First-principles data

## MgSc2Ir (P4/mmm), on the lattice of MgSc2Ni
SCAN+rVV10 results
remark: doubtful
average v$_{F}$: 2.781 10⁵ m/s

## β-ZrSi (Cmcm)
WC results
remark: doubtful
average v$_{F}$: 4.757 10⁵ m/s

## yttrium bismuthide (Pm$\bar{3}$m), in the unit cell of ScBi
SCAN results
remark: doubtful
average v$_{F}$: 3.609 10⁵ m/s

## L12 CrPt3 (Pm-3m), -1.5% biaxial strain in the (001) plane
DFT (r2SCAN) results
remark: doubtful
average v$_{F}$: 3.130 10⁵ m/s

## Zn$_{2}$SbTe (P$\bar{6}$m2)
r²SCAN+SOC results
remark: doubtful
average v$_{F}$: 8.262 10⁵ m/s

## WRhNi$_{2}$ (I4/mmm), (100) biaxial strain, ε = -0.5%
hybrid DFT (HSE06) results
average v$_{F}$: 4.870 10⁵ m/s

## Y$_{2}$PdAg (P4/mmm)
hybrid DFT (HSE06) results
remark: doubtful
average v$_{F}$: 6.716 10⁵ m/s

## Sr$_{2}$Cu (Fm$\bar{3}$m)
hybrid DFT (HSE06) results
average v$_{F}$: 5.258 10⁵ m/s

## L12 TiPt3 (Pm-3m), +0.5% uniaxial strain along [001]
rMS-RPBEl results
average v$_{F}$: 2.867 10⁵ m/s
strain energy: 0.255 meV/atom
uniaxial stress (+ tensile, − compressive): 1.222 GPa

## ZrTiLiIn (P4mm)
DFT (PBEsol) results
remark: doubtful
average v$_{F}$: 2.242 10⁵ m/s